{"formula": "stannite Cu2CdSnSe4", "xc": "SOGGA", "cell volume (16 atoms) [Å³]": 380.4}